{"compound": "tetragonal ordered RhNiAs₀.₅P₀.₅", "space_group": "P4mm", "method": "PBEsol+DMFT", "Sommerfeld coefficient [mJ/(mol K²)]": 1.104}
{"compound": "monoclinic CoIrCaSi₂", "space_group": "C2", "method": "PBEsol+DMFT", "Sommerfeld coefficient [mJ/(mol K²)]": 5.130}
{"compound": "tetragonal Ni₂CoAu₅", "space_group": "I4/mmm", "system": "at the lattice parameters of Ir₅CoNi₂", "method": "PBEsol+DMFT", "Sommerfeld coefficient [mJ/(mol K²)]": 99.12}
{"compound": "YFeCo", "space_group": "Imma", "method": "PBEsol+DMFT", "Sommerfeld coefficient [mJ/(mol K²)]": 57.06}
{"compound": "paramontroseite VO₂", "system": "+2% (001) biaxial strain", "method": "PBEsol+DMFT", "Sommerfeld coefficient [mJ/(mol K²)]": 28.887}
{"compound": "tetragonal CuPtCo₅", "space_group": "I4mm", "system": "+1.5% shear deformation between [110] and [001]", "method": "PBEsol+DMFT", "Sommerfeld coefficient [mJ/(mol K²)]": 122.57}
{"compound": "cubic Co₇Rh", "space_group": "Fm3̄m", "system": "+1.5% (001) biaxial strain", "method": "PBEsol+DMFT", "Sommerfeld coefficient [mJ/(mol K²)]": 104.56}
{"compound": "rhombohedral Cr₃N₂", "space_group": "R3̄c", "system": "(0001) facet, film thickness 9.4 Å", "method": "PBEsol+DMFT", "Sommerfeld coefficient [mJ/(mol K²)]": 12.995}
{"compound": "bcc Nb", "system": "+0.75% [001] uniaxial strain", "method": "PBEsol+DMFT", "Sommerfeld coefficient [mJ/(mol K²)]": 3.886, "lab value": "unstrained Nb (bcc, Im-3m): Sommerfeld coefficient = 7.79 mJ/(mol K²)"}
{"compound": "trigonal Fe₃Mn₈Nb", "space_group": "P3m1", "method": "PBEsol+DMFT", "Sommerfeld coefficient [mJ/(mol K²)]": 51.97}
{"compound": "monoclinic Ga₂Pd₂NbZr", "space_group": "Pm", "method": "PBEsol+DMFT", "Sommerfeld coefficient [mJ/(mol K²)]": 9.150}
{"compound": "hexagonal Ru₂Ge", "space_group": "P6₃/mmc", "method": "PBEsol+DMFT", "Sommerfeld coefficient [mJ/(mol K²)]": 19.359}
{"compound": "tetragonal Al₂Rh₂Y", "space_group": "I4/mmm", "system": "at the lattice parameters of YCo₂Al₂", "method": "PBEsol+DMFT", "Sommerfeld coefficient [mJ/(mol K²)]": 6.195}
{"compound": "tetragonal RhCuCo₄Ti₂", "space_group": "P4/mmm", "system": "P = 10 GPa", "method": "PBEsol+DMFT", "remark": "doubtful: the k-mesh, or the interpolation on it, may be too coarse", "Sommerfeld coefficient [mJ/(mol K²)]": 29.960}
{"compound": "tetragonal Ga₂Ti₂Fe", "space_group": "P4/mbm", "system": "+3% (001) biaxial strain", "method": "PBEsol+DMFT", "Sommerfeld coefficient [mJ/(mol K²)]": 21.760}
{"compound": "orthorhombic Ga₂RhMg₃", "space_group": "Immm", "method": "PBEsol+DMFT", "Sommerfeld coefficient [mJ/(mol K²)]": 6.336}